DFT results

formula & space group & functional & result \\
\hline
W$_{2}$TeS$_{6}$O$_{3}$ & Cmmm, no. 65 & PET-OMat-S (machine-learned potential) & volume of the conventional unit cell 561.5 Å³; number of atoms in the cell 24 \\
Ga$_{4}$N$_{3}$F$_{3}$ & Cm, no. 8 & WC & volume of the conventional unit cell (20 atoms) 222.7 Å³ \\